Simulation summary

Calculations on Sr₂GaOsO₆ (strontium gallium osmium oxide) in R3̄m with r²SCAN+rVV10 yield a total spin moment per formula unit of 3.0 μB.